First-principles data

| compound | symmetry | functional | result |
|---|---|---|---|
| cubic Rb₂LuCuCl₆ | #225 | r2SCAN+rVV10 | minimum copper–chlorine bond distance d_min 2.50 Å; minimum lutetium–chlorine bond distance d_min 2.56 Å; minimum rubidium–chlorine bond distance d_min 3.58 Å |
| tetragonal Y₂AgZn₄Al₃ | #115 | r²SCAN | minimum zinc–aluminum bond distance d_min 2.41 Å; minimum silver–zinc bond distance d_min 2.57 Å; minimum yttrium–aluminum bond distance d_min 3.17 Å |
| monoclinic ZnVP₂O₇ | #14 | r2SCAN+U | minimum phosphorus–oxygen bond distance d_min 1.50 Å; minimum zinc–oxygen bond distance d_min 1.95 Å; minimum vanadium–oxygen bond distance d_min 2.11 Å |
| Y4Ru3Rh | P4/mmm | r²SCAN | minimum yttrium–ruthenium bond distance d_min 2.93 Å; minimum yttrium–rhodium bond distance d_min 2.95 Å |